Na3UNp2S6 in C2/m by DFT (r2SCAN) → unit-cell volume 578.4 Å³, number of atoms in the cell 24
orthorhombic BaY₄Ga₅ in No. 63 by r²SCAN+rVV10 → unit-cell volume 1037 Å³, number of formula units Z 4
orthorhombic BeV₂O₄ in No. 62 by DFT (r2SCAN) → unit-cell volume 261.0 Å³, number of atoms in the cell 28
NbVMoO8 in P1 by DFT (r2SCAN) → unit-cell volume 148.7 Å³, number of atoms in the cell 11
Ba2CoMoO6 in Fm-3m by DFT (r2SCAN) → unit-cell volume (Z = 4) 523.1 Å³
tetragonal Ni₄SnSb in No. 99 by MACE-MPA-0 (machine-learned potential) → unit-cell volume 87.98 Å³, number of formula units Z 1
B1 lanthanum monoantimonide by DFT (r2SCAN) → unit-cell volume 282.2 Å³, number of formula units Z 4
RhAl2In in I-4m2 by HISS → unit-cell volume 126.4 Å³, number of atoms in the cell 8, volume per atom 15.80 Å³
hexagonal MoReS₂Se₂ in No. 187 by PBE+D3(BJ) → unit-cell volume 107.6 Å³, number of atoms in the cell 6
cubic cadmium(II) telluride by DFT (r2SCAN) → unit-cell volume (Z = 4) 282.0 Å³
trigonal TiSi₃C₄ in No. 156 by DFT (r2SCAN) → unit-cell volume (Z = 1) 88.03 Å³, volume per atom 11.00 Å³
orthorhombic ZrSnS₄ in No. 31 by r²SCAN+rVV10 → unit-cell volume (12 atoms) 279.5 Å³, volume per atom 23.29 Å³